Calculated properties

Within HSE06, Ba on Hf's site next to W on Hf's site in monoclinic HfO2 in P21/c (remark: some electrons of Ba_Hf–W_Hf(-3) may be the host's own; shallow levels aren't counted) is found to have a most negative stable charge state of -3 e.
Within HSE06, V_Zr–V_O in m-ZrO2 (remark: shallow levels aren't counted) is found to have a most negative stable charge state of -3 e.
V_B–C_N in c-BN was studied in HSE06 (remark: C_N–v_B(-3) may not be converged; C_N–v_B can rearrange into a lower defect; shallow levels aren't counted), where its most negative stable charge state equals -3 e.
Within HSE06, S_C–O_C in 4H-SiC (remark: shallow levels aren't counted) is found to have a most negative stable charge state of 0 e.
Within HSE06, B on Si's site next to C on Si's site in β-Si3N4 in P63/m (remark: some electrons of B_Si–C_Si(-4) may be the host's own; B_Si–C_Si(-4) may not be converged; shallow levels aren't counted) is found to have a most negative stable charge state of -4 e.
Within HSE06, La_Ca–La_Ca in cubic CaF2 (remark: the host may rearrange around La_Ca–La_Ca(-2); shallow levels aren't counted) is found to have a most negative stable charge state of -2 e.
H_i–Mg_Cu in cuprite (Cu2O) was studied in HSE06 (remark: the host may rearrange around Mg_Cu–H_i(0); shallow levels aren't counted), where its most negative stable charge state equals 0 e.